Calculations on AlBN2 (R3m, No. 160) with PET-MAD-S 1.6 (machine-learned potential) yield a volume of the conventional unit cell (hexagonal axes) of 98.02 Å³, a number of formula units Z of 3 and a volume per atom of 8.169 Å³.
With LDA, we obtain for rhombohedral silver bismuth diselenide a volume of the conventional unit cell (hexagonal axes, 12 atoms) of 279.5 Å³.
With r²SCAN, we obtain for Pt4GaSi3 (Pm, No. 6) a volume of the conventional unit cell (8 atoms) of 121.8 Å³.
With LDA, we obtain for GeVCSn (P3m1, No. 156) a volume of the conventional unit cell of 66.93 Å³ and a number of atoms in the cell of 4.